Simulation summary

NbV2 in Fd-3m, #227 was studied in revTPSS, where its cell volume V equals 357.4 Å³ and its number of formula units Z equals 8.
Within TM, K3Tl2AuO2Te in P-4m2, #115 is found to have a unit cell volume of 254.3 Å³ and a number of formula units Z of 1.
ZrO2 in P42/nmc, #137 was studied in GGA-PBE, where its unit cell volume (Z = 2) equals 69.55 Å³.
Within PET-MAD-S 1.6 (machine-learned potential), MgZn3O4 in Pm, #6 is found to have a unit cell volume (8 atoms) of 94.45 Å³ and a volume per atom of 11.81 Å³.
Within rSCAN, Al3As2Sb in P3m1, #156 is found to have a conventional cell volume (6 atoms) of 150.0 Å³.
A15 Zr3Au in Pm-3n, #223 was studied in vdW-DF2, where its cell volume equals 180.4 Å³ and its number of formula units Z equals 2.
Cd2NF in Fd-3m, #227 was studied in r²SCAN, where its cell volume V (64 atoms) equals 933.4 Å³.
Ta7W in C2/m, #12 was studied in r²SCAN, where its unit cell volume (Z = 2) equals 284.7 Å³.
Within r²SCAN, Ta7Fe4Si2C7 in I4/mmm, #139 is found to have a unit cell volume (40 atoms) of 453.6 Å³ and a volume per atom of 11.34 Å³.
Within LAK, B3 AlP is found to have a volume of the conventional unit cell (Z = 4) of 166.3 Å³.
Ta2AuAl in P4/mmm was studied in PET-OMat-S (machine-learned potential), where its unit-cell volume (Z = 1) equals 68.53 Å³.
SiGe in Pmma, #51 was studied in PET-OMat-S (machine-learned potential), where its conventional cell volume equals 87.78 Å³ and its number of formula units Z equals 2.